Q: What does r2SCAN give for neutral V_Zn in BaPtZnSn2 [P4/nmm] (Zn-rich)?
A: The E_f is 0.6 eV.

Task: estimate the r2SCAN result for Nb4AlC2S [P-6m2].
Answer: R(450 nm) 51 %, R(550 nm) 44 %, R(633 nm) 54 % and R(650 nm) 56 %